compound  symmetry  theory  total magnetic moment [μB/formula unit]
Sc₂TeS₂  Fddd, No. 70  r2SCAN  0.00